Simulation summary

formula & space group & theory & remark & result \\
\hline
Cl6 In1 K3 & R3̄ & Hartree-Fock & - & unit cell volume (hexagonal axes, 30 atoms) 1023 Å³ \\
Ge3C & P-4m2 & GFN1-xTB (tight binding) & - & unit cell volume 73.11 Å³; number of formula units Z 1 \\
Hf1 Se4 V1 & P2/m & PBE+D3(BJ) & - & unit cell volume (6 atoms) 128.6 Å³; volume per atom 21.43 Å³ \\
Cr3Co & Pm-3n & MS-PBEl & - & unit cell volume 88.10 Å³; number of formula units Z 2 \\
Co1 Ti2 Zr1 & Cmcm & DFT-r2SCAN & - & unit cell volume 269.8 Å³; number of atoms in the cell 16 \\
Nb2V5Cu3 & Amm2 & DFT-r2SCAN & - & unit cell volume 833.4 Å³; number of formula units Z 6 \\
Ce1 Co1 Ni1 Sb2 & P4/nmm & SevenNet-l3i5 (machine-learned potential) & - & unit cell volume (Z = 2) 195.6 Å³; volume per atom 19.56 Å³ \\
Ge4 K1 Pt4 & I422 & DFT-r2SCAN & - & unit cell volume 356.8 Å³; number of formula units Z 2 \\
Sr2Ag5Zn4 & Fmmm & DFT-r2SCAN & - & unit cell volume 938.5 Å³; number of atoms in the cell 44; volume per atom 21.33 Å³ \\
LaFeCuAl5 & C2 & DFT-PBEsol & - & unit cell volume 272.8 Å³; number of formula units Z 2; volume per atom 17.05 Å³ \\
Cd1 Pb1 S2 & Cm & PET-OMAD-S (machine-learned potential) & - & unit cell volume (24 atoms) 541.7 Å³; volume per atom 22.57 Å³ \\
Hf2 Ni1 Rh1 & P4/mmm & optB86b-vdW & - & unit cell volume 65.63 Å³; number of formula units Z 1 \\
K4 Mg1 S3 & C2/m & r2SCAN+rVV10 & - & unit cell volume 1019 Å³; number of formula units Z 4 \\
CuAu-ordered InGaP2 & P-4m2 & DFT-PBEsol & - & unit cell volume 90.53 Å³; number of formula units Z 1 \\
Pt1 Ru11 & Pmm2 & PET-OMat-S (machine-learned potential) & - & unit cell volume (Z = 1) 166.9 Å³ \\
antiperovskite La₃InC & - & DFT-PBE & - & unit cell volume 144.2 Å³; number of atoms in the cell 5 \\
Ge2 Pd3 Pt1 Si2 & Pm & DFT-PBE & - & unit cell volume (8 atoms) 127.5 Å³; volume per atom 15.93 Å³ \\
Cl2 S1 Sn2 & Pnma & DFT-r2SCAN & - & unit cell volume 569.0 Å³; number of atoms in the cell 20 \\
Ir1 Ni1 Si1 & P4/nmm & DFT-PBEsol & - & unit cell volume 73.18 Å³; number of atoms in the cell 6; volume per atom 12.20 Å³ \\
ZnLu2O4 & I4/mmm & DFT-PBEsol & - & unit cell volume (Z = 2) 166.1 Å³ \\
Ag3 As2 Ca3 Sb1 & P6̄2m & DFT-r2SCAN & - & unit cell volume (9 atoms) 202.0 Å³ \\
LaRuCoB2 & I-4m2 & DFT-PBEsol & - & unit cell volume 141.6 Å³; number of atoms in the cell 10 \\
B2 Rh1 Sc3 & Pnma & DFT-r2SCAN & - & unit cell volume (24 atoms) 380.4 Å³; volume per atom 15.85 Å³ \\
half-Heusler MgAuSn & - & AM05+SOC & - & unit cell volume 262.8 Å³; number of atoms in the cell 12; volume per atom 21.90 Å³ \\
Co2 Ni1 Te4 & Fd3̄m & DFT-PBEsol & - & unit cell volume 1135 Å³; number of atoms in the cell 56; volume per atom 20.26 Å³ \\
K1 Na1 O1 & C2/m & DFT-r2SCAN & - & unit cell volume 641.2 Å³; number of formula units Z 12; volume per atom 17.81 Å³ \\
Co3 Mn5 O12 & R3 & r2SCAN+U & - & unit cell volume (hexagonal axes, 60 atoms) 592.2 Å³ \\
Ba1 O6 Sr1 Zr2 & Amm2 & rigid-ion Morse (force field) & doubtful & unit cell volume (20 atoms) 291.5 Å³ \\
Y₂O₃ (yttria) & Pmma & DFT-r2SCAN & - & unit cell volume (10 atoms) 149.8 Å³ \\
I8 Na6 Pd1 & Fm3̄m & r2SCAN+rVV10 & - & unit cell volume 2021 Å³; number of atoms in the cell 60 \\
MgHfO₃ (magnesium hafnate) & R3̄ & r2SCAN0 & - & unit cell volume (hexagonal axes, 30 atoms) 339.6 Å³ \\
In1 K1 O6 Te2 & Pnma & BLYP & - & unit cell volume 740.0 Å³; number of formula units Z 4 \\